DFT results

HfIrGa2 (space group No. 63) by r2SCAN → mean Hf Bader volume 14.2 Å^3, mean Ir Bader volume 22.5 Å^3, mean Ga Bader volume 14.4 Å^3